Computed values

Np1 O8 Pu1 Sc2 in Cmmm by DFT (r2SCAN) → nearest-neighbour bond length d(Np–O) 2.03 Å, nearest-neighbour bond length d(Sc–O) 2.10 Å, nearest-neighbour bond length d(Pu–O) 2.13 Å
fluorite-type copper dialuminide, (110) face by DFT (r2SCAN) → electron work function 4.6 eV